{"formula": "Hf2TeS6", "sg": "C2/m, #12", "case": "at 300 K", "xc": "r2SCAN+rVV10", "intragrain lattice thermal conductivity along a for a grain size of 100 nm [W/m·K]": 1.8, "κL ∥ b (within one 100 nm grain) [W/m·K]": 4.0, "intragranular κ_lat along the c axis (grain size 100 nm) [W/m·K]": 1.5}
{"formula": "KNa2TiCl6", "sg": "P1", "xc": "r2SCAN+U+rVV10 shifted to the HSE06 gap", "calculated optical absorption onset relative to Eg [eV]": 0.12, "threshold energy for direct absorption of 10 per micrometer [eV]": 4.85, "589 nm absorption coefficient due to k-conserving transitions [per μm]": 0.00, "theoretical maximum power conversion efficiency of a 0.5 μm thick solar cell from direct absorption [%]": 1.5}